Calculations on La3In3SnTe7 [R3] with r2SCAN+rVV10 yield a magnetization M of 0.00 μB/atom. Calculations on CaOsBeH6 [P3m1] with PBE yield a magnetization M of 0.00 μB/atom. Calculations on beta-ZrNCl with r2SCAN+rVV10 yield a magnetization M of 0.00 μB/atom. Calculations on Sr3Al4Si2 [P-3m1] with r2SCAN yield a magnetization M of 0.00 μB/atom. Calculations on ZnCl2 [I4/mcm] with rev-vdW-DF2 yield a magnetization M of 0.00 μB/atom. With LAK, we obtain for KSrP [P63/mmc] a magnetization M of 0.00 μB/atom. Calculations on hexagonal BiCl₃ [P6₃/m, #176] with r2SCAN+rVV10 yield a magnetization M of 0.00 μB/atom. Calculations on hexagonal Au₃Sr₇ [P6₃mc, #186] with r2SCAN yield a magnetization M of 0.00 μB/atom.